First-principles data

Al5GaSr3Ba2 in P-6m2, hexagonal by r2SCAN → bulk modulus 33.2 GPa
Ba3CaF8 in I4/mmm by r2SCAN → bulk modulus 66.1 GPa
AlNb3(PO4)6 in R3 by r2SCAN → bulk modulus 81.5 GPa
Sr4Sb6O19 in I23, cubic by r2SCAN → bulk modulus 93.5 GPa
MgAgAs-type PtLuSb by r2SCAN → bulk modulus 114 GPa
Mn2CaAsO4 in C2, monoclinic by r2SCAN+U → bulk modulus 85.1 GPa
TiSc2As3 in I4/mmm, tetragonal by r2SCAN → bulk modulus 99.0 GPa
In4AuTi5 in P4/mmm, tetragonal by r2SCAN → bulk modulus 105 GPa